First-principles data

Compound  Symmetry  Theory  Remark  Result
La4Pd3PtBi4  P-43m, cubic  r2SCAN meta-GGA  -  conventional cell volume (12 atoms) 332.6 Å³; volume per atom 27.71 Å³
WAlSe3S  Amm2, orthorhombic  GGA-PBEsol  -  conventional cell volume (12 atoms) 253.0 Å³; volume per atom 21.08 Å³
Ac3O4  P-3m1  r2SCAN meta-GGA  -  conventional cell volume 709.4 Å³; number of atoms in the cell 35
Al4CO4  Cmc21  r2SCAN meta-GGA  -  conventional cell volume 445.6 Å³; number of formula units Z 4
HgCd24Be7O32  Cm, monoclinic  HSE06 hybrid DFT  -  conventional cell volume (Z = 2) 1736 Å³
Sc2TeSe2  Fddd, orthorhombic  r²SCAN+rVV10  -  conventional cell volume (80 atoms) 2075 Å³
Y6ScInN8  P2/m, monoclinic  r2SCAN meta-GGA  -  conventional cell volume 224.2 Å³; number of formula units Z 1
NiInSn  F-43m  DFT-LDA  -  conventional cell volume (Z = 4) 224.5 Å³
V4C2GaSn  P-6m2, hexagonal  MACE-MPA-0 (machine-learned potential)  -  conventional cell volume (8 atoms) 102.3 Å³
LuCu  Cmcm, orthorhombic  r2SCAN meta-GGA  -  conventional cell volume 157.9 Å³; number of atoms in the cell 8
LiIrS2  R-3m, rhombohedral  HSE06 hybrid DFT  -  conventional cell volume (hexagonal axes) 192.0 Å³; number of formula units Z 3
ZrTiPd  P4/mmm, tetragonal  GGA-PBEsol  -  conventional cell volume (6 atoms) 105.0 Å³
Ba4In5GaSi2  Imm2, orthorhombic  PET-OMat-S (machine-learned potential)  -  conventional cell volume 793.6 Å³; number of formula units Z 2; volume per atom 33.07 Å³
Ba8Cu3Au3Zn2  P1, triclinic  SevenNet-l3i5 (machine-learned potential)  -  conventional cell volume (16 atoms) 549.1 Å³
In3Ga2AlN6  Cm, monoclinic  GGA-PBE  -  conventional cell volume 327.0 Å³; number of formula units Z 2
Ba4Au7SbF32  P1, triclinic  r2SCAN meta-GGA  -  conventional cell volume (44 atoms) 739.2 Å³
BaCaRuBO6  F-43m, cubic  r2SCAN meta-GGA  not the ground state  conventional cell volume (Z = 4) 424.5 Å³
Bi2Sb2Se3Te3  Imm2  GGA-PBEsol  -  conventional cell volume 571.9 Å³; number of atoms in the cell 20
P3Cl14Br  I4/m, tetragonal  PET-OMAD-S+D3(BJ) (machine-learned potential)  -  conventional cell volume (36 atoms) 861.0 Å³; volume per atom 23.92 Å³
RbP3  I4/mcm, tetragonal  PET-OMat-S+D3(BJ) (machine-learned potential)  -  conventional cell volume (16 atoms) 505.0 Å³; volume per atom 31.56 Å³
KCdPuBr6  P-31c, trigonal  r²SCAN+U  -  conventional cell volume (Z = 2) 661.9 Å³; volume per atom 36.77 Å³
NiIr3  Imm2, orthorhombic  r2SCAN meta-GGA  -  conventional cell volume 108.4 Å³; number of formula units Z 2
FePt3Pd8  P2/m, monoclinic  EAM (force field)  -  conventional cell volume 172.3 Å³; number of formula units Z 1
B2NP  R3m, rhombohedral  GGA-PBE  -  conventional cell volume (hexagonal axes, 12 atoms) 106.5 Å³; volume per atom 8.873 Å³
Na2Ni3Se4  Fmmm, orthorhombic  HSE06 hybrid DFT  -  conventional cell volume 745.8 Å³; number of formula units Z 4
KIBr2  P6_3/mmc, hexagonal  GGA-PBEsol  -  conventional cell volume (8 atoms) 384.4 Å³; volume per atom 48.05 Å³
cubic Laves phase LaIr2  -  SCAN  -  conventional cell volume (Z = 8) 447.4 Å³
AlB3N4  P-43m, cubic  GGA-PBEsol  -  conventional cell volume (Z = 1) 55.70 Å³
A15 V3Au  Pm-3n  DFT-LDA  -  conventional cell volume 109.1 Å³; number of formula units Z 2
ZnHfO3  R3c, rhombohedral  HSE06 hybrid DFT  -  conventional cell volume (hexagonal axes, Z = 6) 347.8 Å³
Pr7BiO8I8  P4mm, tetragonal  r2SCAN meta-GGA  -  conventional cell volume (24 atoms) 647.3 Å³; volume per atom 26.97 Å³
CsYbI3  Pnma, orthorhombic  GGA-PBEsol  -  conventional cell volume 867.3 Å³; number of formula units Z 4; volume per atom 43.37 Å³